Simulation summary

We ran PBE on zinc-blende ZnSe (F-43m, no. 216) and found that its conventional cell volume (Z = 4) is 189.1 Å³ and its volume per atom is 23.64 Å³.
We ran GFN1-xTB (tight binding) on zinc-blende SiGe and found that its conventional cell volume is 185.2 Å³ and its number of atoms in the cell is 8.